First-principles data

Formula, Space group, System, Functional, Remark, E_b of one added S atom [eV], Relaxation volume Ω_rel of an interstitial sulfur atom [Å3]
ordered Ga0.5Al1.5O3, R-3, interstitial sulfur atom (S_i), r2SCAN meta-GGA, with one O atom pushed out of its site, -8.12, 22.2